DFT results

* KNa3Rh2O6 in C2/m: r²SCAN nearest neighbours (Rh–O) 2.00 Å, nearest neighbours (Na–O) 2.23 Å, nearest neighbours (K–O) 2.49 Å
* orthorhombic Ba$_2$CdNpS$_5$ in Cmc2$_1$: r2SCAN+rVV10 nearest neighbours (Cd–S) 2.44 Å, nearest neighbours (Np–S) 2.63 Å, nearest neighbours (Ba–S) 3.08 Å
* Ti4Nb3 in P21/m: r²SCAN nearest neighbours (Nb–Nb) 2.75 Å, nearest neighbours (Ti–Ti) 2.78 Å, nearest neighbours (Ti–Nb) 2.79 Å
* tetragonal Sc$_4$Mg$_3$In in I4/mmm: r²SCAN nearest neighbours (Sc–Mg) 3.06 Å, nearest neighbours (Sc–In) 3.11 Å